First-principles data

PBE+D3(BJ) run on WMoSe4 (tungsten molybdenum selenide) (space group C2/m), sheet, 1 ML finished: cleavage energy = 0.57 J/m2
rev-vdW-DF2 run on NiV2O6 (space group C2/m), sheet, 1 layer finished: cleavage energy = 0.26 J/m2